{"formula": "amorphous tin zinc germanium oxide (Sn0.74Zn0.17Ge0.09O1.83)", "xc": "r2SCAN+rVV10", "remark": "a learned potential made the glass; this method failed its lab check; its conductivities tend to be low", "AF thermal conductivity at 100 K [W/(m K)]": 0.424, "AF thermal conductivity at 150 K [W/(m K)]": 0.564, "AF thermal conductivity at 200 K [W/(m K)]": 0.661, "AF thermal conductivity at 250 K [W/(m K)]": 0.729, "AF thermal conductivity at 400 K [W/(m K)]": 0.836, "AF thermal conductivity at 500 K [W/(m K)]": 0.869}
{"formula": "a-Te-Sb (22 at.% Sb, balance Te)", "xc": "r2SCAN+rVV10", "remark": "a learned potential made the glass; this method failed its lab check; its conductivities tend to be low", "AF thermal conductivity at 100 K [W/(m K)]": 0.151, "AF thermal conductivity at 150 K [W/(m K)]": 0.157, "AF thermal conductivity at 200 K [W/(m K)]": 0.159, "AF thermal conductivity at 250 K [W/(m K)]": 0.160, "AF thermal conductivity at 400 K [W/(m K)]": 0.161, "AF thermal conductivity at 500 K [W/(m K)]": 0.161}
{"formula": "a-Se-Ge-Te (26 at.% Ge and 18 at.% Te, balance Se)", "xc": "r2SCAN+rVV10", "remark": "a learned potential made the glass; this method failed its lab check; its conductivities tend to be low", "AF thermal conductivity at 100 K [W/(m K)]": 0.116, "AF thermal conductivity at 150 K [W/(m K)]": 0.123, "AF thermal conductivity at 200 K [W/(m K)]": 0.126, "AF thermal conductivity at 250 K [W/(m K)]": 0.127, "AF thermal conductivity at 400 K [W/(m K)]": 0.129, "AF thermal conductivity at 500 K [W/(m K)]": 0.129}
{"formula": "a-Te-Se-Ge (28 at.% Se and 21 at.% Ge, balance Te)", "xc": "r2SCAN+rVV10", "remark": "a learned potential made the glass; this method failed its lab check; its conductivities tend to be low", "AF thermal conductivity at 100 K [W/(m K)]": 0.117, "AF thermal conductivity at 150 K [W/(m K)]": 0.121, "AF thermal conductivity at 200 K [W/(m K)]": 0.123, "AF thermal conductivity at 250 K [W/(m K)]": 0.124, "AF thermal conductivity at 400 K [W/(m K)]": 0.125, "AF thermal conductivity at 500 K [W/(m K)]": 0.125}
{"formula": "a-SiON (40 at.% Si, 19.8 at.% O and 40.2 at.% N)", "xc": "r2SCAN+rVV10", "remark": "a learned potential made the glass; this method failed its lab check; its conductivities tend to be low", "AF thermal conductivity at 100 K [W/(m K)]": 0.461, "AF thermal conductivity at 150 K [W/(m K)]": 0.738, "AF thermal conductivity at 200 K [W/(m K)]": 0.953, "AF thermal conductivity at 250 K [W/(m K)]": 1.12, "AF thermal conductivity at 400 K [W/(m K)]": 1.41, "AF thermal conductivity at 500 K [W/(m K)]": 1.51}
{"formula": "a-Se-Te-Ge (37 at.% Te and 25 at.% Ge, balance Se)", "xc": "r2SCAN+rVV10", "remark": "a learned potential made the glass; this method failed its lab check; its conductivities tend to be low", "AF thermal conductivity at 600 K [W/(m K)]": 0.123}
{"formula": "a-Ge-Te-As-Sn (35 at.% Te, 15 at.% As and 15 at.% Sn, balance Ge)", "xc": "r2SCAN+rVV10", "remark": "a learned potential made the glass; this method failed its lab check; its conductivities tend to be low", "AF thermal conductivity at 100 K [W/(m K)]": 0.166, "AF thermal conductivity at 150 K [W/(m K)]": 0.174, "AF thermal conductivity at 200 K [W/(m K)]": 0.177, "AF thermal conductivity at 250 K [W/(m K)]": 0.179, "AF thermal conductivity at 400 K [W/(m K)]": 0.181, "AF thermal conductivity at 500 K [W/(m K)]": 0.181}
{"formula": "amorphous Ga43Ge30Zn27 oxide", "xc": "r2SCAN+rVV10", "remark": "a learned potential made the glass; this method failed its lab check; its conductivities tend to be low", "AF thermal conductivity at 100 K [W/(m K)]": 0.454, "AF thermal conductivity at 150 K [W/(m K)]": 0.591, "AF thermal conductivity at 200 K [W/(m K)]": 0.679, "AF thermal conductivity at 250 K [W/(m K)]": 0.739, "AF thermal conductivity at 400 K [W/(m K)]": 0.833, "AF thermal conductivity at 500 K [W/(m K)]": 0.863}
{"formula": "a-Se-As-In (32 at.% As and 5 at.% In, balance Se)", "xc": "r2SCAN+rVV10", "remark": "a learned potential made the glass; this method failed its lab check; its conductivities tend to be low", "AF thermal conductivity at 600 K [W/(m K)]": 0.154}
{"formula": "a-Te-Si-Ge (22 at.% Si and 20 at.% Ge, balance Te)", "xc": "r2SCAN+rVV10", "remark": "a learned potential made the glass; this method failed its lab check; its conductivities tend to be low", "AF thermal conductivity at 600 K [W/(m K)]": 0.131}
{"formula": "amorphous aluminum zirconium silicon magnesium oxide (Al0.52Zr0.2Si0.19Mg0.09O1.65)", "xc": "r2SCAN+rVV10", "remark": "a learned potential made the glass; this method failed its lab check; its conductivities tend to be low", "AF thermal conductivity at 600 K [W/(m K)]": 1.33}
{"formula": "a-(Zr0.51Si0.49)O2", "xc": "r2SCAN+rVV10", "remark": "a learned potential made the glass; this method failed its lab check; its conductivities tend to be low", "AF thermal conductivity at 600 K [W/(m K)]": 0.954}